Calculated properties

At the r2SCAN+U level, rhombohedral CoFe$_2$CrO$_6$ (R3) shows a unit cell volume (hexagonal axes) of 290.4 Å³ and a number of atoms in the cell of 30.
According to HSEsol, Pt7ZnCu (P312) has a unit-cell volume of 128.5 Å³, a number of atoms in the cell of 9 and a volume per atom of 14.28 Å³.
According to PET-MAD-S 1.6 (machine-learned potential), orthorhombic InGaAs$_2$ (Pmm2) has a volume of the conventional unit cell of 83.89 Å³, a number of atoms in the cell of 4 and a volume per atom of 20.97 Å³.
At the r2SCAN level, monoclinic MnPtPdNi (P2/m) shows a unit-cell volume of 55.87 Å³ and a number of formula units Z of 1.
At the PBE+U level, EuV6Ge6 (P6/mmm) shows a conventional cell volume of 206.8 Å³, a number of atoms in the cell of 13 and a volume per atom of 15.91 Å³.
At the PBEsol level, tetragonal Zr$_4$AlAs (P4/mcc) shows a unit cell volume (Z = 2) of 236.4 Å³.
At the PBEsol level, Ca2HfNb3Ir4 (C222) shows a cell volume (Z = 2) of 409.8 Å³.
According to HSE06, tetragonal Ag$_2$Si (P4/nmm) has a conventional cell volume (Z = 2) of 105.0 Å³.
According to r2SCAN+rVV10, orthorhombic KHgOCl (Pmma) has a unit cell volume of 421.8 Å³ and a number of formula units Z of 4.
According to SevenNet-0+D3(BJ) (machine-learned potential), triclinic C$_{13}$H$_{17}$F$_2$N$_5$O$_2$Pt (P$\bar{1}$) (remark: doubtful: it relaxed to a cell whose proportions differ from the given one's by over 8%) has a unit-cell volume of 755.1 Å³ and a number of formula units Z of 2.
At the PBEsol level, trigonal Rb$_3$Na$_3$Cd$_6$AsP$_5$ (P31m) shows a unit cell volume (18 atoms) of 458.4 Å³.
According to HSE06, triclinic AgGeSiP$_3$ (P1) has a unit cell volume (Z = 1) of 120.7 Å³.